{"formula": "AuPO4", "sg": "I-4", "xc": "DFT-HSE06", "calculated E_g (direct) [eV]": 3.685}
{"formula": "SbGaO2S", "sg": "P4mm, #99", "xc": "DFT-PBEsol", "calculated E_g (direct) [eV]": 2.310}
{"formula": "GaCl2I", "sg": "C2/m, #12", "xc": "HSE06+D3", "calculated E_g (direct) [eV]": 4.237}
{"formula": "KHBrI", "sg": "Pm, #6", "xc": "PBEsol+D3(BJ)", "calculated E_g (direct) [eV]": 3.812}
{"formula": "Sc4SiGeO10", "sg": "I-4m2, #119", "case": "+3% shear strain between [110] and [001]", "xc": "RS-DDH", "calculated E_g (direct) [eV]": 5.413}
{"formula": "AlCuSTe(010) slab", "sg": "Cc, #9", "case": "7.9 Å film", "xc": "N12", "calculated E_g (direct) [eV]": 1.743}
{"formula": "CuLi3Cl4(11-20) slab", "sg": "R3m, #160", "case": "5.7 Å film", "xc": "HISS", "calculated E_g (direct) [eV]": 5.278}
{"formula": "Ti2ZrSSe5", "sg": "Cm, #8", "xc": "DFT-HSE06", "remark": "doubtful", "calculated E_g (direct) [eV]": 0.673}
{"formula": "SnCdBr6", "sg": "R-3, #148", "xc": "optB88-vdW", "calculated E_g (direct) [eV]": 0.752}
{"formula": "ScGaAl2N4", "sg": "P3m1", "xc": "r²SCAN0", "calculated E_g (direct) [eV]": 5.334}
{"formula": "NaFr2AsBr6(110) slab", "sg": "Fm-3m, #225", "case": "15.6 Å film", "xc": "HSE12", "calculated E_g (direct) [eV]": 3.730}
{"formula": "Al5InN6", "sg": "P31m, #157", "case": "on the lattice of GaAl5N6", "xc": "DFT (LDA)", "calculated E_g (direct) [eV]": 3.510}
{"formula": "HgPdCs2Cl6", "sg": "I4/mmm, #139", "xc": "TASK", "calculated E_g (direct) [eV]": 1.890}
{"formula": "Ge2Si11C", "sg": "Imm2", "xc": "DFT-HSE06", "calculated E_g (direct) [eV]": 0.416}
{"formula": "Ga4CdAs4Se", "sg": "R3m, #160", "xc": "revTPSS", "calculated E_g (direct) [eV]": 0.456}
{"formula": "HgHf2I2Br2", "sg": "C2/m, #12", "case": "on the lattice of Ti2HgI2Br2", "xc": "DFT-HSE06", "remark": "doubtful: it relaxed to a cell whose proportions differ from the given one's by over 8%", "calculated E_g (direct) [eV]": 1.293}
{"formula": "Ba2GeO2Te2", "sg": "P21/m", "case": "(010) surface, 6.4 Å film", "xc": "DFT-HSE06", "calculated E_g (direct) [eV]": 2.986}
{"formula": "kesterite CZTSe", "sg": "I-4, #82", "experiment": "band gap = 1.0 eV (direct)", "xc": "B3LYP", "calculated E_g (direct) [eV]": 1.051}
{"formula": "BaAu2SnTe4", "sg": "I222", "xc": "DFT-HSE06", "calculated E_g (direct) [eV]": 0.869}
{"formula": "SnLiCsF6", "sg": "P312, #149", "xc": "DFT-HSE06", "calculated E_g (direct) [eV]": 7.887}
{"formula": "Hf2PtS4Se2", "sg": "P3m1", "xc": "DFT (LDA)", "calculated E_g (direct) [eV]": 1.064}
{"formula": "CdPb4Se2Te3", "sg": "R3m, #160", "xc": "HISS", "calculated E_g (direct) [eV]": 1.301, "direction-averaged hole mass m_h (harmonic mean) [m_0]": 0.247}
{"formula": "Ge6STe5", "sg": "C2/m, #12", "xc": "DFT-HSE06", "calculated E_g (direct) [eV]": 0.414}
{"formula": "Zn2Hg2Se3Te", "sg": "C2, #5", "case": "on the lattice of Cd2Zn2Se3Te", "xc": "DFT-HSE06", "calculated E_g (direct) [eV]": 0.980}